First-principles data

Compound & Symmetry & Method & Result \\
\hline
Hg₄Pd₄La₃ & Immm, orthorhombic & OFR2 & unit cell volume 499.3 Å³; number of formula units Z 2; volume per atom 22.69 Å³ \\
Sb2AlP2As & P3m1 & PBE & unit cell volume (Z = 1) 183.0 Å³ \\
InSc₆N₇ & C2/m, monoclinic & PBE & unit cell volume 327.6 Å³; number of formula units Z 2; volume per atom 11.70 Å³ \\
Cu₄Pd₇Rh & P1̄, triclinic & r2SCAN & unit cell volume 165.7 Å³; number of atoms in the cell 12; volume per atom 13.81 Å³ \\
Ti₃SiN & Cmcm, orthorhombic & revTPSS & unit cell volume (Z = 4) 258.0 Å³ \\
HgGa & P2₁3, cubic & PET-MAD-S 1.6 (machine-learned potential) & unit cell volume (Z = 4) 177.4 Å³ \\
Ir₂P₃H₉ & R32, rhombohedral & r2SCAN & unit cell volume (hexagonal axes, 42 atoms) 473.3 Å³; volume per atom 11.27 Å³ \\
Al & P6/mmm, hexagonal & PBEsol & unit cell volume 50.57 Å³; number of atoms in the cell 3 \\
SnGeBi₄Se₈ & R3m, rhombohedral & r²SCAN-L & unit cell volume (hexagonal axes) 1355 Å³; number of formula units Z 3 \\
NbWC₂ & P31m, trigonal & HSE06 & unit cell volume (Z = 3) 137.5 Å³; volume per atom 11.46 Å³ \\
KGeH3 & P21/m & PET-OMat-S+D3(BJ) (machine-learned potential) & unit cell volume (10 atoms) 160.9 Å³; volume per atom 16.09 Å³ \\
PdK₂Se₂ & Cmc2₁, orthorhombic & OFR2 & unit cell volume 541.4 Å³; number of formula units Z 4 \\
Sb2S2BrI & Pmn21 & PBE+D3(BJ) & unit cell volume (12 atoms) 329.3 Å³ \\
Cr₂MoV & Fm3̄m, cubic & r2SCAN & unit cell volume 211.5 Å³; number of formula units Z 4 \\
WMoN2 & C2/m & PBEsol & unit cell volume 237.2 Å³; number of atoms in the cell 24 \\
AlNb₄ & Fmmm, orthorhombic & PET-OMAD-S (machine-learned potential) & unit cell volume 343.4 Å³; number of formula units Z 4 \\
CsPbBiF6 & P21/m & r2SCAN & unit cell volume (Z = 2) 342.7 Å³; volume per atom 19.04 Å³ \\
PtCuSb & F4̄3m, cubic & PBE & unit cell volume (12 atoms) 232.7 Å³ \\
Cu₃Ir & I4/mmm, tetragonal & PBEsol & unit cell volume 97.06 Å³; number of formula units Z 2; volume per atom 12.13 Å³ \\
VMnZn & I4mm & HSE06 & unit cell volume 75.13 Å³; number of formula units Z 2 \\
Pt₇Ti & Fm3̄m, cubic & EAM (force field) & unit cell volume (Z = 4) 487.8 Å³ \\
NiZnAs & F-43m & r2SCAN & unit cell volume 177.0 Å³; number of atoms in the cell 12; volume per atom 14.75 Å³ \\
TiAlYSrO₆ & P2₁, monoclinic & r2SCAN & unit cell volume (20 atoms) 220.2 Å³; volume per atom 11.01 Å³ \\
AlTmSi & Cmcm, orthorhombic & r2SCAN & unit cell volume (12 atoms) 225.4 Å³; volume per atom 18.78 Å³ \\